NbPu3U2N6 (space group C2/m) by r2SCAN meta-GGA -> calculated band gap in the presence of spin-orbit coupling 0.00 eV